DFT-r2SCAN run on pyrochlore Bi2Pt2O7 finished: rigidity modulus = 82.7 GPa, Young's modulus = 218 GPa
DD-PBE0 run on KB3S5 (P1, no. 1), uniaxially strained by -1.2% along [010] finished: theoretical band gap = 4.35 eV
DFT-r2SCAN run on intermetallic Y3ScAl8 (R3m, no. 160), (0001)-oriented surface, top layer 3 Al, then Y and Al finished: workfunction = 4.43 eV
r2SCAN+rVV10 shifted to the HSE06 gap run on Sr2TeSe (R3m) finished: refractive index at 589 nm (E ⊥ c) = 2.40, refractive index nc at 589 nm = 2.49
DFT-r2SCAN run on intermetallic BaSc2Pt2 (I4/mmm, no. 139) finished: real permittivity ε′ at 633 nm = -5.1, absorptive part ε2 of the complex permittivity for 633 nm light = 12
DFT-r2SCAN run on Nb2BN (Cmcm, no. 63), (010)-oriented surface finished: workfunction = 2.85 eV
r2SCAN+rVV10 run on Ba2Te3 (barium telluride) (I41/amd, no. 141) finished: Ba 5d partial density of states at the Fermi level per eV per Ba atom = 0.14, Te 5s partial density of states at the Fermi level per eV per Te atom = 0.008, Te 5p partial density of states at the Fermi level per eV per Te atom = 0.95
r2SCAN+rVV10 run on Li2CeCuCl8 (P-1) finished: valence-band hole effective mass at an angle of 2° to c = 8.2 m₀, hole mass 15° off [1−10] = 27 m₀
PBEsol+DMFT run on intermetallic V5ReFe4 (P4/mmm, no. 123) finished: theoretical band gap = 0.00 eV
r2SCAN + SOC run on TlAsO3 (R-3, no. 148) finished: Eg (r2SCAN+SOC) = 2.54 eV
DFT-r2SCAN run on monazite-type LaVO4, (001)-oriented surface, top layer O, then 2 O, from the bulk band edges finished: surface electron affinity (EA) = 3.87 eV
r2SCAN+rVV10 run on C16H26Cl2N2O16 (P-1) finished: V/N = 8.8 Å^3/atom